{"compound": "PdGe2", "space_group": "Cmce", "method": "r2SCAN", "states at the Fermi level per eV per atom of its element (Pd 4d)": 0.22, "states at the Fermi level per eV per atom of its element (Ge 4s)": 0.10, "states at the Fermi level per eV per atom of its element (Ge 4p)": 0.27}
{"compound": "La6CuTe2", "space_group": "P-62m", "method": "r2SCAN+rVV10", "spin polarisation of current [%]": -12}
{"compound": "CoGa2S4", "space_group": "I-4", "method": "PBEsol", "lowest optical phonon at the zone centre (negative if imaginary) [cm⁻¹]": 115.6}
{"compound": "BaMg5As4", "space_group": "P-3m1", "system": "oxygen replacing arsenic (O_As), 2d position, fractional coordinates 1/3, 2/3, 0.39, growth conditions that best promote this defect", "method": "r2SCAN with HSE06 band edges", "formation energy with Fermi level at valence band top (charge +1) [eV]": 0.65, "formation energy with Fermi level at valence band top (charge 0) [eV]": 2.02, "formation energy with Fermi level at valence band top (charge -1) [eV]": 3.74}
{"compound": "DyBi2O4Cl", "space_group": "P4/mmm", "system": "electrons", "method": "r2SCAN+SOC", "highest power factor over relaxation time (300 K) [×10¹⁰ W/(m K² s)]": 2.4, "highest power factor over relaxation time (600 K) [×10¹⁰ W/(m K² s)]": 6.6, "highest power factor over relaxation time (900 K) [×10¹⁰ W/(m K² s)]": 12}
{"compound": "Y2OS2", "space_group": "P2_1/c", "system": "magnesium replacing yttrium (Mg_Y), reduced coordinates (0.08, 0.14, 0.32), position 4e", "method": "r2SCAN with HSE06 band edges", "remark": "further charges may be stable", "emission width at 300 K (electron capture at charge 0) [eV]": 0.50}
{"compound": "inverse Heusler Fe2NiSi", "system": "(100)-oriented surface, top layer a half-occupied layer of FeSi, then FeNi", "method": "r2SCAN", "surface energy [J/m2]": 2.61}
{"compound": "Ag2SnTe3", "space_group": "Cmc2_1", "system": "(110)-oriented surface, film thickness 13.5 Å", "method": "LDA", "surface ionization energy [eV]": 5.09}
{"compound": "Zr3Mo", "space_group": "Immm", "method": "PBEsol", "remark": "without LO-TO splitting", "top optical phonon [cm-1]": 194}
{"compound": "C15H16O5", "space_group": "P-1", "method": "HSE06", "theoretical least direct gap [eV]": 3.51, "theoretical band gap with spin-orbit coupling [eV]": 3.47}
{"compound": "orthorhombic AuSn4(010) contact on cubic BaZrO3(100)", "method": "r2SCAN+rVV10 with HSE06 band edges", "remark": "this method failed a lab check: a barrier's change between two metals on one substrate", "electron barrier [eV]": 1.46, "hole barrier [eV]": 3.22}
{"compound": "Hf3V8Mo", "space_group": "P3m1", "method": "r2SCAN", "states at Fermi level with spin-orbit coupling [per eV per atom]": 1.41}